Computed values

r²SCAN predicts that Hf2Ni3PdAl2 (P3m1, #156) has a unit-cell volume (8 atoms) of 119.0 Å³. MACE-MPA-0 (machine-learned potential) predicts that RuCo3Si8 (C2/m, #12) has a unit-cell volume of 323.6 Å³, a number of atoms in the cell of 24 and a volume per atom of 13.48 Å³. GGA-PBE gives PtCu6 (C2/m, #12) a unit-cell volume of 176.6 Å³, a number of formula units Z of 2 and a volume per atom of 12.62 Å³. r2SCAN+rVV10 gives wurtzite cadmium(II) sulfide a unit-cell volume of 100.2 Å³, a number of formula units Z of 2 and a volume per atom of 25.05 Å³. PET-MAD-S 1.6 (machine-learned potential) predicts that Sr2Zn2HgAl (P-6m2, #187) has a unit-cell volume (6 atoms) of 158.2 Å³ and a volume per atom of 26.37 Å³. GGA-PBE gives Lu2Co17B3 (R-3m, #166) a unit-cell volume (hexagonal axes) of 771.5 Å³, a number of formula units Z of 3 and a volume per atom of 11.69 Å³. optB86b-vdW gives MgMoPt6 (P4/mmm, #123) a unit-cell volume (Z = 1) of 122.4 Å³. GGA-PBEsol predicts that PbO2 (Pnnm) has a unit-cell volume of 85.11 Å³ and a number of formula units Z of 2. PET-OMat-S (machine-learned potential) gives MoAs2 (molybdenum diarsenide) (Cmc21, #36) a unit-cell volume (Z = 4) of 207.0 Å³ and a volume per atom of 17.25 Å³. r²SCAN predicts that beta-MoNi4 has a unit-cell volume (10 atoms) of 113.3 Å³. PET-OMat-S (machine-learned potential) predicts that Pd2Ge (P63/mmc, #194) has a unit-cell volume of 91.97 Å³ and a number of formula units Z of 2. GGA-PBEsol gives NiIn2 (P4/mmm) a unit-cell volume of 57.45 Å³ and a number of formula units Z of 1. TPSS gives Zr3Bi (P63/mmc, #194) a unit-cell volume (8 atoms) of 181.9 Å³. r²SCAN predicts that BaMg2AuZn (I4mm) has a unit-cell volume of 255.1 Å³, a number of atoms in the cell of 10 and a volume per atom of 25.51 Å³. HSE predicts that CdMnS2 (Pmm2, #25) (remark: not the ground state) has a unit-cell volume (Z = 3) of 288.8 Å³. r²SCAN gives Cd4S2SeTe (Cm) a unit-cell volume of 457.3 Å³ and a number of atoms in the cell of 16. rev-vdW-DF2 predicts that CaCuO2 (P4/mmm, #123) has a unit-cell volume of 46.88 Å³ and a number of formula units Z of 1. rev-vdW-DF2 predicts that Sc2BiO4I (P4/mmm, #123) has a unit-cell volume of 153.9 Å³ and a number of atoms in the cell of 8. r2SCAN+rVV10 predicts that K2AuAs (Cmme, #67) has a unit-cell volume (Z = 4) of 486.9 Å³. PBEsol+D3 gives Zn2OCl2 (P-3m1, #164) a unit-cell volume (Z = 1) of 76.65 Å³. GFN1-xTB (tight binding) predicts that Ga3AlPAs3 (Pmm2) has a unit-cell volume (8 atoms) of 184.5 Å³. r²SCAN predicts that Cs2SiTe3 (C2/m) has a unit-cell volume of 1107 Å³ and a number of atoms in the cell of 24. r2SCAN+rVV10 predicts that MgGeAs2 (magnesium germanium arsenide) (I-42d, #122) has a unit-cell volume of 390.7 Å³, a number of atoms in the cell of 16 and a volume per atom of 24.42 Å³. r²SCAN gives Mg(CN)2 (P-43m, #215) a unit-cell volume of 237.5 Å³ and a number of atoms in the cell of 10. GGA-PBEsol predicts that InAl4Sb5 (Cm, #8) has a unit-cell volume of 601.6 Å³ and a number of formula units Z of 2. r²SCAN gives Sm2Ru5Ga9 (I4/mmm, #139) a unit-cell volume of 512.0 Å³ and a number of atoms in the cell of 32. LAK gives V2WP3 (P-62c, #190) a unit-cell volume (Z = 2) of 167.6 Å³. r²SCAN gives IrNiSi2 (Pmn21, #31) a unit-cell volume (8 atoms) of 105.9 Å³ and a volume per atom of 13.24 Å³. r²SCAN gives Li2SnSb (Fm-3m, #225) a unit-cell volume (Z = 4) of 333.3 Å³. r2SCAN+rVV10 predicts that Cd4SeS3 (Pm-3m, #221) has a unit-cell volume (8 atoms) of 165.4 Å³. r²SCAN predicts that Al35SnAs36 (P-3m1, #164) has a unit-cell volume of 1314 Å³ and a number of formula units Z of 1. r2SCAN+U+rVV10 gives CuFe(CO3)2 (P-1) a unit-cell volume (20 atoms) of 188.6 Å³.